First-principles data

Formula; Space group; System; Theory; Remark; Result
TaW3S4Se4; Cm; Sb incorporated on the Se sublattice (site 1 of 4), x_Sb = 25%; rVV10; -; density of states within about 0.4 eV of the Fermi level 0.265 states/eV per atom
β-platinum(IV) oxide; Pnnm; Ni incorporated on the Pt sublattice, equilibrated with the crystal's decomposition phases; r2SCAN with HSE06 band edges; further charges may be stable; formation energy with Fermi level in mid gap 1.01 eV
MgVO2; C2/m; -; derived from the RPA on the spins' coupling (on r2SCAN+U's orbitals); -; lead of the best antiparallel order over parallel spins by the RPA 394 meV per magnetic atom
Rb2CaNiF6; Fm-3m; -; r2SCAN+U; -; volume 15.4 Å³ per atom
CaZrO3 (calcium zirconium oxide); R-3; -; r²SCAN; -; "electron Frohlich coupling 5.08; electron polaron binding 422 meV; mean longitudinal polar phonon 78 meV"
KCrVCl6; P-31c; -; r2SCAN+U+rVV10; -; "mean Bader charge (K) 0.88 e; mean Bader charge (Cr) 1.66 e; mean Bader charge (V) 1.47 e; mean Bader charge (Cl) -0.67 e"
YScAl; Cmcm; (001) facet; r2SCAN+rVV10; -; surface energy 1.39 J/m²
NiSeO3; Pnma; at 300 K; r2SCAN+U; -; "frequency below which heat is carried (50%) 81 cm-1; frequency below which heat is carried (90%) 196 cm-1"
PdSe2 monolayer/ZrTe2 interface; -; -; r2SCAN+rVV10; -; "unrelaxed work of separation 0.265 J/m²; spacing 3.268 Å; work function of the contact 5.019 eV; change of vacuum level on adding the sheet 0.009 eV"
alpha-zirconium molybdate; -; -; r2SCAN+rVV10; -; formation energy -2.54 eV per atom
MnV4Se8; F-43m; -; r²SCAN; -; "bulk over shear modulus 1.96; longitudinal sound speed 4.38 km/s; transverse sound speed 2.42 km/s; mean sound speed 2.69 km/s; Debye temperature 290 K; minimum lattice thermal conductivity 0.67 W/(m K)"
Hg2SnSe4; I-4; hole carriers; HSE06 + SOC; -; "Seebeck coefficient at 900 K (doping 1e+18 per cm³) 629 μV/K; Seebeck coefficient at 900 K (doping 1e+19 per cm³) 471 μV/K; Seebeck coefficient at 900 K (doping 1e+20 per cm³) 284 μV/K; Seebeck coefficient at 900 K (doping 1e+21 per cm³) 133 μV/K"
CaZnOSe; P63mc; -; PBEsol+D3; -; bulk modulus 73 GPa
Ga2Si2O7; P21/c; electron carriers; r2SCAN + SOC; -; "Seebeck coefficient at 300 K (doping 1e+18 per cm³) -378 μV/K; Seebeck coefficient at 300 K (doping 1e+19 per cm³) -189 μV/K; Seebeck coefficient at 300 K (doping 1e+20 per cm³) -56 μV/K"
BaMg2As2; I4/mmm; (100) facet, slab thickness = 17.2 Å; GGA-PBEsol; -; surface energy 0.96 J/m²
Y3Zn8Ga3; Immm; -; r²SCAN; -; "elastic constant (C44) 63.2 GPa; elastic constant (C55) 56.1 GPa; elastic constant (C66) 60.8 GPa"